First-principles data

tetragonal NbMnPd$_6$ [P4/mmm, No. 123], pressurized to 10 GPa by HSE06 → transverse speed of sound in a polycrystal 3.003 km/s, elastic Debye temperature 410.7 K
Y4SbTeSe2 [P2/m] by r2SCAN+rVV10 → elastic constant (C44) 63.2 GPa, elastic constant (C55) 63.4 GPa, elastic constant (C66) 43.4 GPa, elastic constant (C15) -27.6 GPa, elastic constant (C25) 27.1 GPa, elastic constant (C35) 0.0 GPa
monoclinic CoAsP [P2$_1$/c, No. 14] by r2SCAN → net magnetic moment 0.00 μB per atom
beta-Al2TiO5 [Cmcm] by an optimally tuned hybrid (PBE-based) → calculated excess of the least direct gap over the band gap, by the optimally tuned hybrid 0.26 eV, tuned share of exact exchange at short range 28.7 %, spread of the Wannier function that it's tuned on 0.98 Å²
orthorhombic SrNiGa$_2$ [Cmcm, No. 63] by r2SCAN → interband ε2 (0.5 eV) 56, interband ε2 (0.75 eV) 49, interband ε2 (1 eV) 29, interband ε2 (1.25 eV) 23, interband ε2 (1.5 eV) 15, interband ε2 (2 eV) 8.7
trigonal Al$_2$C [P$\bar{3}$m1, No. 164] by BEEF-vdW → lowest optical phonon at the zone centre (negative if imaginary) 283.1 cm⁻¹
triclinic Y$_2$SiO$_4$(CO$_3$) [P$\bar{1}$, No. 2] by r2SCAN → rms displacement at 298 K (Y, a) 0.067 Å, rms displacement at 298 K (Y, b) 0.073 Å, rms displacement at 298 K (Y, c) 0.065 Å, rms displacement at 298 K (Si, a) 0.058 Å, rms displacement at 298 K (Si, b) 0.060 Å, rms displacement at 298 K (Si, c) 0.062 Å
tetragonal BaCe$_2$MnS$_5$ [I4/mcm, No. 140] by r2SCAN shifted to the HSE06 gap → calculated onset above band gap 0.14 eV, onset of direct absorption at 10 per μm 3.58 eV, direct absorption at 589 nm 0.00 per μm, efficiency of an ideal solar cell 0.5 μm thick by direct absorption 15.1 %
rhombohedral CdAlAsSe [R3m, No. 160], indium substituting for cadmium (InCd), Δμ at the growth limit of lowest defect ΔH$_f$ by r2SCAN+rVV10 with HSE06 band edges → formation energy with Fermi level in mid gap 0.07 eV
orthorhombic CuInHfSe$_2$S [Cmcm, No. 63] by r2SCAN with spin–orbit coupling → valence spin splitting 0.00 meV, valence spin splitting coefficient α 0.00 eV Å, conduction spin splitting 0.00 meV, conduction spin splitting coefficient α 0.00 eV Å
triclinic Cu$_2$ZnSnTe$_2$Se$_2$(001) surface [P1, No. 1] by r2SCAN+rVV10 → surface energy 0.52 J/m²
Li3LaAs2 [P-3m1], at 600 K by r2SCAN → frequency below which heat is carried (50%) 56 cm-1, frequency below which heat is carried (90%) 124 cm-1
LaAuSb [P63/mmc] by r2SCAN+rVV10 → field gradient Vzz (Sb) -12.8 ×10²¹ V/m², field gradient's asymmetry (Sb) 0.00, quadrupole coupling size (Sb) 169 MHz, highest NQR line (Sb) 50.6 MHz
cubic ThPtGe [F$\bar{4}$3m, No. 216] by r2SCAN → volume 24.2 Å³ per atom
rocksalt potassium fluoride, conduction electrons by r2SCAN with spin–orbit coupling → Seebeck coefficient at 600 K (doping 1e+18 per cm³) -506 μV/K, Seebeck coefficient at 600 K (doping 1e+19 per cm³) -310 μV/K, Seebeck coefficient at 600 K (doping 1e+20 per cm³) -133 μV/K
orthorhombic PuRe$_2$SiC [Cmcm, No. 63] by r2SCAN → states at Fermi level with spin-orbit coupling 0.65 per eV per atom